First-principles data

compound  symmetry  case  method  remark  result  lab value
hexagonal YScCS  P63mc  -  r2SCAN shifted to the HSE06 gap  -  theoretical absorption edge offset above Eg 0.60 eV; photon energy at which the direct absorption coefficient reaches 10 μm⁻¹ 1.37 eV; linear absorption coefficient (direct transitions, 589 nm) 19 per μm; ideal solar conversion efficiency of a 0.5 micron thick PV cell without phonon-assisted absorption 11.6 %  -
orthorhombic Y12Cu5In  Immm  -  DFT (r2SCAN)  -  orbital-resolved DOS at EF for Y 4d (eV⁻¹ per Y atom) 0.84; orbital-resolved DOS at EF for Cu 3d (eV⁻¹ per Cu atom) 0.085; orbital-resolved DOS at EF for In 5s (eV⁻¹ per In atom) 0.039; orbital-resolved DOS at EF for In 5p (eV⁻¹ per In atom) 0.41  -
Au(111)–Nb2O5(111) interface  -  -  r2SCAN+rVV10  -  interfacial distance 2.29 Å  -
monoclinic Sc7Ga2Te2  C2/m  -  r2SCAN+rVV10  the magnetic order is undecided  magnetic moment 0.23 μB per atom  -
orthorhombic ZrPd  Cmcm  -  DFT (r2SCAN)  -  mass density 8.63 g/cc; formation energy ΔEcp relative to the most competing phases -20 meV atom⁻¹; cohesive energy 5.58 eV atom⁻¹; total density of states (TDOS) at EF 0.51 per eV per atom  -
rhombohedral MgIn2HfO6  R3  -  DFT (r2SCAN)  -  shear modulus of elasticity 74.2 GPa; Young's modulus 194 GPa; Poisson coefficient 0.31; mass density 7.26 g/cc; bulk modulus B 165 GPa; universal anisotropy 0.18  -
monoclinic MoF5  C2/c  -  r2SCAN+U+rVV10  -  distance to the convex hull 61 meV atom⁻¹; mass density 3.89 g/cc  MoF5 (C2/m): density = 3.5 g/cm³
tetragonal Ba2Zn  I4/mmm  -  DFT (PBEsol)  -  ΔHf -0.12 eV atom⁻¹  -
cubic Sc3GaN  Pm-3m  -  DFT (r2SCAN)  -  energy released on reaction with solid magnesium 0.00 eV per Mg atom; first-step mass gain due to Mg uptake 0.0 %  -
trigonal NaCuNb2S4  P3m1  -  DFT (r2SCAN)  -  ΔHf -1.15 eV atom⁻¹  -
parawollastonite (CaSiO3)  P21/c  interstitial Si  r2SCAN with HSE06 band edges  -  ZPL position for electron capture by a center of charge +4 3.77 eV; lattice relaxation energy for electron capture by the +4 charge state 1.94 eV; ⟨ħω⟩ (e⁻ capture, initial q = +4) 37 meV; Huang–Rhys factor S (lower bound, electron capture, q = +4) 53.2; classical energy barrier to non-radiative electron capture by the defect in charge state +4 0.43 eV; luminescence peak if a centre of charge +4 captures an electron radiatively 1.83 eV  -
monoclinic Rb2KScF6  P21/c  -  hybrid DFT (HSE06)  -  theoretical energy gap 8.90 eV  -